- LuCrSeS (R3m): r2SCAN meta-GGA density 5.19 g/cm³, cohesive energy 4.60 eV/atom
- Nb2RuAg (P4/mmm): MACE-MPA-0 (machine-learned potential) shear modulus (Hill average) 55.42 GPa, Young's modulus (Hill average) 147.5 GPa, elastic constant C11 235.2 GPa, elastic constant C12 104.4 GPa, elastic constant C13 108.5 GPa, elastic constant C33 200.5 GPa
- K3FeO5 (I4/mcm): r2SCAN+U density 2.77 g/cm³, energy above competing phases 141 meV/atom
- TiNbMoAl (F-43m): GGA-PBE (remark: doubtful) density of states within about 0.2 eV of the Fermi level 0.378 states/eV per atom
- TiNb2C3 (P-3m1): PET-MAD-S 1.6 (machine-learned potential) elastic constant C44 193.6 GPa, Poisson's ratio (Hill average) 0.223, longitudinal speed of sound in a polycrystal 8.186 km/s, transverse speed of sound in a polycrystal 4.888 km/s, elastic Debye temperature 725.9 K
- LaNaO2 (R-3m), cell parameters taken from LaCuO2: GGA-PBEsol lowest optical phonon at the zone centre (negative if imaginary) -158.7 cm⁻¹
- Cs2AgYCl6 (Fm-3m): r2SCAN+rVV10 volume 30 Å³ per atom
- Ba2AlGeF2 (P63/mmc): r2SCAN+rVV10 volume 24 Å³ per atom
- Ba3Ag2 (P-6m2): r2SCAN meta-GGA density 4.33 g/cm³, cohesive energy 2.55 eV/atom
- NaMgCd3P3 (R-3m): r2SCAN meta-GGA density 4.42 g/cm³, energy above competing phases 1 meV/atom, cohesive energy 2.43 eV/atom
- Fr2CeI4Br2 (I4/mmm): HSE06 hybrid DFT calculated least direct gap 1.91 eV
- Li2MgTl (Fm-3m): GGA-PBEsol bulk modulus 30 GPa